Simulation summary

When MgTaRh2 (space group P4/mmm) is calculated with OFR2, the volume of the conventional unit cell is 61.41 Å³, the number of formula units Z is 1 and the volume per atom is 15.35 Å³.

When PbLa16Ni7Ir8O48 (space group P-1) is calculated with r2SCAN+U, the volume of the conventional unit cell (80 atoms) is 1011 Å³.

We ran DFT (r2SCAN) on NaZn2ScS4 (space group P-3m1, #164) and found that its volume of the conventional unit cell is 318.7 Å³, its number of formula units Z is 2 and its volume per atom is 19.92 Å³.

We ran PET-OMat-S (machine-learned potential) on tetragonal PbTiO3 and found that its volume of the conventional unit cell is 70.17 Å³ and its number of formula units Z is 1.